Calculated properties

DFT-PBE run on VSe (P6_3/mmc) (remark: not the ground state) finished: cell volume = 72.93 Å³, number of formula units Z = 2
DFT-PBEsol run on Ge3Si3C2 (Pmm2) finished: unit cell volume (8 atoms) = 125.9 Å³, volume per atom = 15.74 Å³
DFT-PBEsol run on Mg3Ag (Pm-3m) finished: volume of the unit cell = 78.16 Å³, number of formula units Z = 1
DFT-PBEsol run on TiNb2N3 (P4/mmm) finished: conventional cell volume (12 atoms) = 121.6 Å³, volume per atom = 10.14 Å³
r2SCAN+SOC run on tetragonal YSi2 finished: volume of the unit cell = 230.1 Å³, number of formula units Z = 4, volume per atom = 19.18 Å³
DFT-r2SCAN run on B2 RhZn finished: cell volume = 26.60 Å³, number of atoms in the cell = 2
MACE-MPA-0 (machine-learned potential) run on AgNiAl3 (R3m) finished: cell volume V (hexagonal axes, Z = 3) = 230.3 Å³
PET-OMAD-S (machine-learned potential) run on AgAlS2 (C2) finished: volume of the conventional unit cell = 339.4 Å³, number of formula units Z = 4, volume per atom = 21.22 Å³
DFT (LDA) run on ZrGeTe4 (Cmc2_1) finished: unit-cell volume = 664.3 Å³, number of formula units Z = 4
DFT-r2SCAN run on KLiO (P4/nmm) finished: conventional cell volume = 77.64 Å³, number of formula units Z = 2
DFT-r2SCAN run on tetragonal HfH2 finished: unit-cell volume (6 atoms) = 51.60 Å³, volume per atom = 8.600 Å³
DFT-r2SCAN run on SrLa3Al2Ir2O12 (R-3) finished: unit-cell volume (hexagonal axes) = 1403 Å³, number of atoms in the cell = 120